DFT results

When NbCr3C4 (Pm-3m) is calculated with PBEsol+DMFT, the γ_el is 40.904 mJ/(mol K²).
When Ba2Bi2O7 (Imma) is calculated with r²SCAN, the phonon entropy at 50 K is 31 J/(mol K), the phonon entropy at 100 K is 91 J/(mol K), the phonon entropy at 200 K is 201 J/(mol K), the phonon entropy at 298 K is 286 J/(mol K), the phonon entropy at 600 K is 460 J/(mol K) and the phonon entropy at 1000 K is 596 J/(mol K).
We ran r2SCAN+rVV10 on CoTh2I2 (C2/m) and found that its formation energy relative to the convex hull is 0.0 meV atom⁻¹, its crystal binding energy relative to isolated atoms is 5.01 eV atom⁻¹, its total DOS at the Fermi energy is 0.43 per eV per atom, its Sommerfeld constant without mass enhancement is 5.05 mJ/(mol K²), its volumetric mass density is 8.08 g/cm^3 and its formation energy per atom including spin-orbit coupling is -0.883 eV atom⁻¹.
We ran PBEsol+DMFT on TaAgCo4 (F-43m) (on the lattice of TaRhCo4) and found that its γ_el is 40.896 mJ/(mol K²).
When monoclinic PtV2Te6 (C2/m, #12) is calculated with PBEsol+DMFT, the γ_el is 56.295 mJ/(mol K²).
We ran r2SCAN+U on triclinic Sr2CoPdO6 (P-1, #2) and found that its formation energy relative to the convex hull is 71 meV atom⁻¹, its total DOS at the Fermi energy is 0.76 per eV per atom, its Sommerfeld constant without mass enhancement is 17.9 mJ/(mol K²) and its volumetric mass density is 6.05 g/cm^3.
When V3HfCN3 (I4mm) is calculated with PBEsol+DMFT, the γ_el is 27.280 mJ/(mol K²).
We ran r2SCAN, harmonic on calcite-type InBO3 (R-3c, #167) and found that its r2SCAN ratio of the top to the bottom of the first phonon gap (1 if gapless) is 1.07, its r2SCAN ZPE is 97.5 meV atom⁻¹ and its lattice vibrational entropy (r2SCAN, T = 298 K) is 76.5 J/(mol K).
We ran r²SCAN on orthorhombic BaMg2Pd (Cmcm, #63) and found that its formation energy relative to the convex hull is 0.0 meV atom⁻¹, its crystal binding energy relative to isolated atoms is 2.82 eV atom⁻¹, its total DOS at the Fermi energy is 0.60 per eV per atom, its Sommerfeld constant without mass enhancement is 5.64 mJ/(mol K²) and its volumetric mass density is 4.43 g/cm^3.
When hexagonal Ni2SnTe2 (P6_3/mmc, #194) is calculated with PBEsol+DMFT, the γ_el is 8.615 mJ/(mol K²).
We ran r²SCAN on tetragonal Ti2Co2Pd (P4/mbm, #127) and found that its formation energy relative to the convex hull is 126 meV atom⁻¹, its crystal binding energy relative to isolated atoms is 4.91 eV atom⁻¹, its total DOS at the Fermi energy is 0.52 per eV per atom, its Sommerfeld constant without mass enhancement is 6.15 mJ/(mol K²) and its volumetric mass density is 7.84 g/cm^3.
We ran PET-MAD, harmonic, on a structure that the potential relaxed and DFT didn't on ZrSnGe (Cmcm) and found that its ω_upper/ω_lower of the lowest phonon gap (MLIP, 1 if none) is 1, its MLIP zero-point energy E_ZPE is 26.0 meV atom⁻¹ and its harmonic lattice entropy at 298 K from ML force field phonons is 111.0 J/(mol K).
We ran PBEsol+DMFT on trigonal NiCu5 (P-3m1, #164) and found that its γ_el is 9.348 mJ/(mol K²).
We ran r²SCAN on Pd2Cu3Au (P4/mmm) and found that its formation energy relative to the convex hull is 15 meV atom⁻¹, its crystal binding energy relative to isolated atoms is 4.01 eV atom⁻¹, its total DOS at the Fermi energy is 0.25 per eV per atom, its Sommerfeld constant without mass enhancement is 3.48 mJ/(mol K²), its volumetric mass density is 12.2 g/cm^3 and its formation energy per atom including spin-orbit coupling is -0.128 eV atom⁻¹.
When monoclinic NiAg3In2 (Pm, #6) (keeping the AuAg3In2 lattice) is calculated with PBEsol+DMFT, the γ_el is 6.612 mJ/(mol K²).
We ran r²SCAN on CaTa2O3(PO4)2 (C2/c) and found that its phonon entropy at 50 K is 18 J/(mol K), its phonon entropy at 100 K is 69 J/(mol K), its phonon entropy at 200 K is 181 J/(mol K), its phonon entropy at 298 K is 277 J/(mol K), its phonon entropy at 600 K is 498 J/(mol K) and its phonon entropy at 1000 K is 685 J/(mol K).
When tetragonal AgCuZnSnTe4 (I-4, #82) is calculated with r2SCAN+rVV10, the C_V,m at 50 K is 94.4 J/(mol K), the C_V,m at 100 K is 155.2 J/(mol K), the C_V,m at 200 K is 186.4 J/(mol K), the C_V,m at 298 K is 193.6 J/(mol K), the C_V,m at 600 K is 198.4 J/(mol K) and the C_V,m at 1000 K is 199.2 J/(mol K).
We ran r²SCAN on tetragonal HoCu4Al8 (I4/mmm, #139) and found that its formation energy relative to the convex hull is 0.0 meV atom⁻¹, its total DOS at the Fermi energy is 0.25 per eV per atom, its Sommerfeld constant without mass enhancement is 7.7 mJ/(mol K²) and its volumetric mass density is 5.44 g/cm^3.
We ran r²SCAN on Zr5Pd9P7 (Amm2) and found that its formation energy relative to the convex hull is 0.0 meV atom⁻¹, its crystal binding energy relative to isolated atoms is 5.25 eV atom⁻¹, its total DOS at the Fermi energy is 0.28 per eV per atom, its Sommerfeld constant without mass enhancement is 14.1 mJ/(mol K²) and its volumetric mass density is 8.19 g/cm^3.
When orthorhombic CsNdHgSe3 (Cmcm, #63) is calculated with r2SCAN+rVV10, the C_V,m at 50 K is 81.0 J/(mol K), the C_V,m at 100 K is 122.4 J/(mol K), the C_V,m at 200 K is 141.6 J/(mol K), the C_V,m at 298 K is 145.8 J/(mol K), the C_V,m at 600 K is 148.8 J/(mol K) and the C_V,m at 1000 K is 149.4 J/(mol K).
We ran PBEsol+DMFT on tetragonal SrTiGe (P4/nmm, #129) and found that its γ_el is 12.750 mJ/(mol K²).
When monoclinic C6H4CdN4S2 (P2_1/m, #11) is calculated with r2SCAN+rVV10, the phonon entropy at 50 K is 42 J/(mol K), the phonon entropy at 100 K is 109 J/(mol K), the phonon entropy at 200 K is 211 J/(mol K), the phonon entropy at 298 K is 289 J/(mol K), the phonon entropy at 600 K is 471 J/(mol K) and the phonon entropy at 1000 K is 639 J/(mol K).
When tetragonal Lu2PdAg (P4/mmm, #123) (uniaxial strain ε = +1% along [110]) is calculated with PBEsol+DMFT, the γ_el is 6.064 mJ/(mol K²).
We ran r²SCAN on orthorhombic Ba2Cu2Al (Immm, #71) and found that its formation energy relative to the convex hull is 66 meV atom⁻¹, its crystal binding energy relative to isolated atoms is 3.20 eV atom⁻¹, its total DOS at the Fermi energy is 0.79 per eV per atom, its Sommerfeld constant without mass enhancement is 9.30 mJ/(mol K²) and its volumetric mass density is 5.03 g/cm^3.